Formula, Symmetry, System, Functional, Remark, Surface energy [J/m2]
intermetallic BaZnAl2, R-3m, "(11-20) surface plane, film thickness 6.5 Å", AM05, doubtful: it includes the strain energy of another functional's geometry, 0.78
ilmenite-type ZnTiO3, R-3, (10-14) surface, r2SCAN+rVV10, -, 1.13
cadmium zinc sulfide (Cd4ZnS5), R3m, "(11-20) surface plane, film thickness 6.1 Å", DFT-r2SCAN, -, 0.48
LaIrIn2, Cmcm, (112) surface, DFT-r2SCAN, -, 0.89